Simulation summary

## La2Te2S (space group Cmc21)
r2SCAN+rVV10 results
electric field gradient (EFG) V_zz at sulfur nuclei: -1.80 ×10²¹ V/m²
S-site field-gradient asymmetry parameter: 0.22
S quadrupolar coupling magnitude: 3.03 MHz
position of the highest-frequency peak in the sulfur NQR spectrum: 1.52 MHz

## Ir₃La₂RhSn₄ (space group P4̄m2, #115)
DFT-r2SCAN results
electric field gradient (EFG) V_zz at lanthanum nuclei: 6.15 ×10²¹ V/m²
La-site field-gradient asymmetry parameter: 0.18
La quadrupolar coupling magnitude: 30.6 MHz
position of the highest-frequency peak in the lanthanum NQR spectrum: 6.54 MHz
Rh-site field-gradient asymmetry parameter: 0.00